| Formula | Space group | System | Functional | Remark | Result |
|---|---|---|---|---|---|
| AlW7 | P4/mmm | - | r2SCAN meta-GGA | - | mean density of states in a window of roughly ±0.2 eV centred on EF 0.539 states/eV per atom |
| MgNiO₂ | I4₁/amd, tetragonal | - | Boltzmann equation in r²SCAN+U | without scattering by spins | ratio of maximum to minimum directional lattice thermal conductivity at room temperature from the Boltzmann transport equation with r2SCAN+U 1.06; minimum over directions of the lattice thermal conductivity κl at room temperature from Boltzmann transport using r2SCAN with a Hubbard U correction 35.71 W/(m·K); r2SCAN+U BTE lattice thermal conductivity κ_lat at room temperature, averaged over x, y and z 37.23 W/(m·K); κl,avg at room temperature and grain size d = 20 nm from r²SCAN+U 7.4 W/(m·K) |
| Cd3ZnTe4 | P-43m | - | r²SCAN+rVV10 | - | αV/3 at room temperature 6.0 ppm/K; mean coefficient of linear thermal expansion from 300 to 1000 K 6.3 ppm/K; αL (full QHA, 300 K) 6.3 ppm/K; mode-averaged Grüneisen parameter ⟨γ⟩ at room temperature 0.65; thermal pressure coefficient γV at room temperature 0.80 MPa/K; relative volume increase due to zero-point motion 0.29 % of volume |
| AgIn₃Sb₃ | I4mm, tetragonal | - | PET-OMat-S (machine-learned potential) | doubtful: it relaxed to a cell whose proportions differ from the given one's by over 8%; without LO-TO splitting | maximum zone-center phonon frequency (no LO-TO splitting) 98 cm^-1 |
| Al₂O₃ | Pbcn, orthorhombic | Al vacancy defect (VAl), growth conditions most conducive to defect formation | r²SCAN with HSE06 band edges | - | defect formation energy ΔHD,q (q = +1, EF = EV) 4.42 eV; defect formation energy ΔHD,q (q = -2, EF = EV) 9.26 eV; defect formation energy ΔHD,q (q = -3, EF = EV) 12.55 eV |
| V₂MoCr | Fm3̄m, cubic | [110] axis strained uniaxially by +0.75% | MACE-MPA-0 (machine-learned potential) | - | energy relative to the unstrained structure 0.343 meV atom⁻¹; uniaxial stress (tension positive) 1.083 GPa |
| La₃CoTe | P6₃/m, hexagonal | - | r²SCAN+rVV10 | - | electronic density of states N(EF) with SO coupling 0.66 per eV per atom |
| Mg₃BiAs₂P | Cm, monoclinic | - | r²SCAN+rVV10 | - | average volume per atom 22.2 Å³ per atom |
| Hf₂Ni₂SnGe | Pm, monoclinic | - | r2SCAN meta-GGA | - | computed band gap 0.57 eV |
| Sc2ZrPt3 | Immm | - | r2SCAN meta-GGA | - | lowest optical phonon frequency at Γ (imaginary shown as negative) 67.55 cm^-1 |
| Ti₃Si₄ | I4/mmm, tetragonal | - | HSE06 hybrid DFT | - | computed band gap 0.00 eV |
| ScGaO₃ | P6₃cm, hexagonal | - | r2SCAN meta-GGA | - | wavenumber of the most intense infrared band 335 cm^-1; integrated molar absorption coefficient of the strongest IR band 1146 km/mol; IR intensity summed over all modes 4207 km/mol; ωLO,max 734 cm^-1 |